DFT results

r2SCAN gives monoclinic Li4CrTi3S8 (Cm) a valence-band separation Ev1 − Ev2 within the VBM spin channel of 0.03 eV.